First-principles data

crystal  space group  theory  result
Bi$_{2}$O$_{2}$Te(101) (I4/mmm)/Ag$_{2}$ZnSiS$_{4}$(010) (Pc) heterojunction  -  r²SCAN+rVV10 with HSE06 band edges  valence offset (film less substrate) 0.759 eV; conduction offset (film less substrate) -2.02 eV
Ca$_{2}$SiTe$_{4}$  No. 121  r2SCAN  volume 42 Å³/atom
delta-AuSn  P63/mmc  GAM  lowest optical phonon at the zone centre (negative if imaginary) 49.04 cm⁻¹
Ru$_{2}$PdGa$_{3}$  No. 65  r2SCAN  bulk modulus 205 GPa